{"compound": "Cr3Te4", "space_group": "R-3, No. 148", "method": "r2SCAN", "unit-cell volume (hexagonal axes) [Å³]": 968.4, "number of formula units Z": 6}